Computed values

* C substituting for Ge at the TiGe2(010)/Ge(001) interface, 1.24×10¹⁴ per cm²: DFT-r2SCAN (remark: another sort of site lies lower; the Fermi level reaches a band edge; an idealized interface; this method failed its lab check) change in n-type Schottky barrier height (doped − undoped) -0.03 eV
* Sb substituting for Si at the NiSi(010)/Si(001) interface, 1.69×10¹⁴ per cm²: DFT-r2SCAN (remark: an idealized interface; this method failed its lab check) change in n-type Schottky barrier height (doped − undoped) -0.22 eV
* interstitial O at the type-B CoSi2(111)/Si(111) interface, 1.95×10¹⁴ per cm²: DFT-HSE06 (remark: an idealized interface; the same calculation in r2SCAN failed its lab check) change in n-type Schottky barrier height (doped − undoped) -0.07 eV
* B in place of Ge or Si at the interface of CoSi2(001) on Si0.5Ge0.5(001), 1.62×10¹⁴ per cm²: DFT-r2SCAN (remark: another sort of site lies lower; the Fermi level reaches a band edge; an idealized interface; this method failed its lab check) change in n-type Schottky barrier height (doped − undoped) 0.25 eV